Computed values

| compound | space group | case | functional | remark | result | lab value |
|---|---|---|---|---|---|---|
| TlOBr | R-3m | - | hybrid DFT (HSE06) | - | calculated energy gap 1.22 eV | - |
| Li4TeO5 | P-1 | - | DFT (r2SCAN) | - | density ρ 4.29 g/cm³; ΔE vs. competing phases -45 meV/atom; atomisation energy per atom 4.19 eV per atom | - |
| LiCa2Ga intermetallic | Pmma | - | DFT (r2SCAN) | - | density ρ 2.23 g/cm³; atomisation energy per atom 2.38 eV per atom; total density of states (TDOS) at EF 0.674 per eV per atom | - |
| MgBeVN3 | Cc | - | DFT (r2SCAN) | - | formation energy from the elements -1.06 eV per atom | - |
| yttrium ruthenium osmium antimonide (YRuOsSb) | P4/nmm | - | r2SCAN+rVV10 | - | mean atomic volume 17.5 Å³ per atom | - |
| hafnium zirconium titanium oxide (HfZrTi2O8) | P1 | - | MACE-MPA-0+D3(BJ) (machine-learned potential) | - | ΔE_mix vs. P21 HfTiO4 and P21 ZrTiO4 0.923 meV/atom | - |
| Ra2LaI2Br5 | P21/m | - | hybrid DFT (HSE06) | - | calculated energy gap 4.20 eV | - |
| B32 LiGa | - | -3% biaxial strain in the (001) plane | DFT (PBEsol) | - | lowest optical phonon frequency at Γ (imaginary shown as negative) 173.3 cm⁻¹; basal-plane resistivity due to electron-phonon scattering at 300 K 39.32 μΩ·cm; phonon-limited resistivity along the c axis at 300 K 33.41 μΩ·cm; electron-phonon coupling strength λ 0.404 | - |
| cesium barium arsenide (CsBaAs) | F-43m | (211) facet | r2SCAN+rVV10 | may be polar | surface energy γ 0.41 J/m² | - |
| Nowotny–Juza lithium zinc phosphide | - | - | DFT (r2SCAN) | - | directionally averaged hole effective mass (harmonic mean) 0.245 mₑ | - |
| TcI2Cl2 | P2/c | - | DFT (r2SCAN) | - | density ρ 4.06 g/cm³; ΔE vs. competing phases 10 meV/atom; atomisation energy per atom 2.87 eV per atom | - |
| Ba2ReO5(CN) | Pm | - | r2SCAN+rVV10 | - | calculated energy gap 2.84 eV | - |
| scandium indium gallium oxide (Sc2InGaO6) | P-6m2 | - | DFT (PBEsol) | - | electron effective mass m* 0.39 mₑ | - |
| Li2AuIn intermetallic | F-43m | - | DFT (PBEsol) | - | incompressibility 63 GPa | - |
| Na6LiSe3Cl | P63mc | - | r2SCAN+rVV10 | - | calculated lowest direct bandgap 2.63 eV | - |
| Li2MgH4 | Fd-3m | temperature: 600, bands: hse06, doping: 21 | Boltzmann transport at a constant relaxation time (r2SCAN's bands fitted to HSE06's, with spin-orbit coupling) | - | CRTA Seebeck coefficient α at an n-type doping level of 10²¹ cm⁻³ and 600 K -139 uV/K; conductivity effective mass m*c at 600 K for an electron concentration of 10²¹ cm⁻³ 0.83 mₑ; n-type Fermi surface complexity factor Nv*K* (10²¹ cm⁻³, 600 K) 6.0; n-type PF_max (600 K, τ = 10 fs) 65.3 μW/(cm K²); peak thermoelectric power factor (PF) for electrons along the most favorable axis at 600 K with a constant relaxation time of 10 fs 65.3 μW/(cm K²); peak σS² along the most favorable axis relative to σS² along the least favorable axis at equal n-type doping (600 K) 1.0 | - |
| CdTi(BO3)2 | R-3 | - | DFT (r2SCAN) | - | formation energy from the elements -2.59 eV per atom | - |
| vanadium chromium chloride (VCrCl6) | - | two-dimensional (2D) nanosheet, +3% biaxial strain in its plane | hybrid DFT (HSE06) | - | largest local spin magnetic moment μ_spin 2.786 μB | - |
| LaScSe3 | Cmcm | - | r2SCAN+D4 | - | magnetic moment per atom 0.00 μ_B/atom | - |
| KLi2Rh intermetallic | Fm-3m | - | r2SCANh | - | density ρ 3.41 g/cm³ | - |
| BaCuSb2 | P4/nmm | - | r2SCAN+rVV10, from the optical spectrum | - | free-carrier plasma frequency ωp 4.80 eV | - |
| Si3H2Se | C2/m | - | r2SCAN+rVV10 | - | magnetic moment per atom 0.00 μ_B/atom | - |
| rubidium beryllium phosphide (RbBeP) | P63/mmc | - | G0W0@r2SCAN (with r2SCAN's spin-orbit coupling added) | - | calculated spin-orbit-corrected G0W0 minimum direct gap 2.15 eV; calculated difference between the direct and fundamental band gaps (G0W0+SOC) 0.00 eV | - |
| Ba6PdHg3 intermetallic | Immm | - | DFT (r2SCAN) | - | density ρ 6.36 g/cm³; atomisation energy per atom 2.22 eV per atom; total density of states (TDOS) at EF 0.986 per eV per atom | - |
| VAs (vanadium arsenide) | P63/mmc | - | DFT (r2SCAN) | - | density ρ 6.39 g/cm³; ΔE vs. competing phases -101 meV/atom; atomisation energy per atom 4.43 eV per atom; total density of states (TDOS) at EF 0.29 per eV per atom | VAs (Pnma): density = 6.28 g/cm³ |
| GaSb with 38% AlSb, doped with 10^19.9 cm⁻³ Zn, grown at 500 °C with anion share 0.55 | - | - | VASP (PBEsol) | - | log10 of the hole concentration in cm⁻³ 19.90; log10 of the compensating charge concentration in cm⁻³ 13.48; log₁₀(solubility/cm⁻³) 20.45; supersaturation expressed as a chemical potential difference -0.257 eV | - |
| wurtzite germanium carbide | P63mc | +2% biaxial strain in the (0001) plane, other dimensions held | GW (G0W0@PBE) | - | calculated energy gap 2.88 eV | - |
| TiMoO2(PO4)2 | C2/c | - | r2SCAN+rVV10 | - | density ρ 3.84 g/cm³; ΔE vs. competing phases 15 meV/atom; atomisation energy per atom 5.85 eV per atom | - |
| NiMnSbO6 | C2/m | - | DFT (r2SCAN) | - | density ρ 6.07 g/cm³; ΔE vs. competing phases 55 meV/atom; atomisation energy per atom 4.58 eV per atom; total density of states (TDOS) at EF 0.14 per eV per atom | - |
| Cs2BeF4 (cesium tetrafluoroberyllate) | Pnma | - | DD-r2SCANH with spin-orbit coupling | - | calculated energy gap 12.38 eV | - |
| NbBr3F6 | C2 | - | r2SCAN+rVV10 | - | formation energy from the elements -2.13 eV per atom | - |
| LaPb3 intermetallic | Pm-3m | at 4 GPa | DFT (PBEsol) | doubtful | mean Fermi velocity ⟨vF⟩ 5.492 10⁵ m/s | - |